germanium nitride in I-43d by DFT (r2SCAN) (remark: signs depend on the cell's orientation) -> second-harmonic generation coefficient d14 7.08 pm/V
TiNb3Al2C2 in P3m1 by DFT (PBEsol) -> ρel-ph (T = 300 K, lowest-resistivity direction) 18.16 micro-ohm cm, electrical resistivity anisotropy ratio (max/min) 4.52, Ziman resistivity ρe-ph at T = 77 K 1.97 micro-ohm cm, phonon-limited (1/ρ)(dρ/dT) at T = 300 K 0.432 % per K, Drude relaxation time at 300 K 15.8 fs, plasma frequency (PBEsol) 3.55 eV
SnIn8O8 in Fm-3m by DFT (r2SCAN) -> width of the photon-energy interval showing hyperbolic behaviour 0.00 eV, minimum ħω_p over polarizations 2.68 eV, intermediate principal plasma energy normalized to the largest 1, −ε1/ε2 at 633 nm 0.00, reflectance difference between polarizations at 633 nm 0 points
Ga3Ru4Sc2 in C2/m by DFT (r2SCAN) -> bare Drude plasma energy 2.71 eV, minimum unscreened plasma energy over polarizations 2.23 eV, ħω of the lowest plasmon 15.94 eV, solar absorptance at zero transmittance 46 %, daylight transmittance of a 10 nm film 23 %, bandwidth of hyperbolic dispersion 0.00 eV
KRbS in Pnma by r2SCAN+rVV10 -> K0 22 GPa
AlFeRu2 in Fm-3m by DFT (r2SCAN) (remark: metallic, and in good metals electrons carry most of the heat) -> Pugh's ratio B/G 1.78, longitudinal elastic wave velocity (vl) 6.70 km s⁻¹, transverse speed of sound 3.79 km s⁻¹, Debye sound velocity vD 4.22 km s⁻¹, TD 533 K, minimum lattice thermal conductivity 1.4 W m-1 K-1
Ti3LiN4 in C2/m by DFT (r2SCAN) -> shear modulus G 186 GPa, modulus of elasticity 444 GPa
A15 Ta3Ge by hybrid DFT (HSE06) -> DOS within ~0.2 eV of EF 0.896 states/eV per atom